First-principles data

When ZnGa2GeN4 (I-42m, no. 121) is calculated with DFT-HSE06, the magnetic moment is 0.0 Bohr magnetons per atom.
We ran DFT-r2SCAN on LiBa2Cu3O6 (Fmmm, no. 69) and found that its magnetic moment is 0.0 Bohr magnetons per atom.
We ran r²SCAN+U on RbPuSn2Br8 (P-1, no. 2) and found that its magnetic moment is 0.4 Bohr magnetons per atom.
We ran r²SCAN+rVV10 on InMoO4 (P2/c, no. 13) and found that its magnetic moment is 0.0 Bohr magnetons per atom.
When Cs3Cr2Se4 (C2/c, no. 15) is calculated with r²SCAN+rVV10, the magnetic moment is 0.8 Bohr magnetons per atom.
When β-nickel diphosphate is calculated with r²SCAN+U+rVV10, the magnetic moment is 0.0 Bohr magnetons per atom.
We ran DFT-r2SCAN on γ-nickel(II) orthosilicate (-0.8% biaxial strain in the (110) plane) and found that its magnetic moment is 0.6 Bohr magnetons per atom.
We ran DFT-HSE06 on YMn2Pb2 (I4/mmm) (remark: not the ground state) and found that its magnetic moment is 1.7 Bohr magnetons per atom.